Calculated properties

* Tl4CaF6 (#167): r2SCAN density 7.37 g/cm³, energy above competing phases 80 meV/atom, cohesive energy 3.87 eV/atom
* Zr2B2H3 (R-3m): PBE density 5.89 g/cm³, energy above competing phases 124 meV/atom, cohesive energy 5.09 eV/atom, states at Fermi level 0.30 per eV per atom
* Mn2NiPtSb2 (#115), double counting: fixed, kelvin: 600: PBEsol+DMFT at 600 K with a fixed double counting, paramagnetic paramagnet's gap by DMFT 0.0 eV, paramagnet's largest lasting local moment along one axis by DMFT 3.9 μB, largest instantaneous local moment along one axis by DMFT 3.96 μB
* rock-salt NaBr, uniaxial strain ε = +2% along [001]: PBEsol lowest optical phonon at the zone centre (negative if imaginary) 115.3 cm⁻¹
* Y2Mo3Sn4 (#71): PBEsol formation energy -0.31 eV/atom
* Cs2Fe2AuO3 (R32): r2SCAN net magnetic moment 0.00 μB/atom
* CsCl-type CaPd: PBEsol volume 20.8 Å³/atom
* ZnP3S3 (#2): r²SCAN+rVV10 theoretical Kane energy of the transition across the least direct gap 2.75 eV